[r2SCAN+D3] Heusler LiPd2Ge [Fm-3m]: unit cell volume (Z = 4) = 214.1 Å³, volume per atom = 13.38 Å³
[PBEsol] Si₂GeSn [P3m1]: unit cell volume = 190.0 Å³, number of atoms in the cell = 8